First-principles data

ordered In0.125Ga0.875Te0.375Se0.625 (space group P3m1, no. 156) (-1.5% equibiaxial strain in (0001)) was studied in rev-vdW-DF2 (remark: doubtful: the gap is so narrow that the bands may be crossed or inverted), where its calculated smallest direct gap equals 0.062 eV.